- monoclinic Hf3O3N2 in Cm, No. 8, manganese at the hafnium position (Mn_{Hf}), Wyckoff position 2a at (0.05, 0, 0.68), chemical potentials most favourable to the defect: r²SCAN with HSE06 band edges formation energy with Fermi level at valence band top (charge -3) 12.10 eV
- tetragonal CrPt2Cu in I4/mmm, No. 139: r²SCAN+SOC magnetic anisotropy energy 0.91 meV per magnetic atom
- tetragonal Ba2ZrO4(110) deposited on monoclinic Ta2O5(100): r²SCAN+rVV10 work of separation 1.51 J/m², shortest distance across 1.95 Å, interface dipole -2.06 eV
- orthorhombic aluminium oxychloride in Pca21, No. 29: r²SCAN+rVV10 shear modulus 19.0 GPa, Young's modulus 45.9 GPa, Poisson ratio 0.21, density 2.37 g/cm³, hydrostatic bulk modulus 21.2 GPa, universal anisotropy index 4.7 [observed: AlOCl (Pmmn): density = 2.6 g/cm³ (powder, X-ray density, X-ray diffraction)]
- hexagonal MgCuAs in P63/mmc, No. 194: vdW-DF3-opt1 lowest optical phonon at the zone centre (negative if imaginary) -89.33 cm⁻¹
- orthorhombic HfNiAs in Pnma, No. 62: r2SCAN quadrupole coupling size (Ni) 7.40 MHz, highest NQR line (Ni) 3.81 MHz, field gradient Vzz (As) 7.97 ×10²¹ V/m², field gradient's asymmetry (As) 0.18, quadrupole coupling size (As) 59.9 MHz, highest NQR line (As) 30.1 MHz
- Ca2Pt2Zn3Ga in Cm: r2SCAN (remark: metallic, and in good metals electrons carry most of the heat) bulk over shear modulus 2.22, longitudinal sound speed 3.29 km/s, transverse sound speed 1.75 km/s, mean sound speed 1.95 km/s, Debye temperature 217 K, minimum lattice thermal conductivity 0.53 W/(m K)
- monoclinic TlFe2Br8 in C2/m, No. 12: r²SCAN+U+rVV10 calculated least direct gap 0.50 eV, calculated band gap with spin-orbit coupling 0.48 eV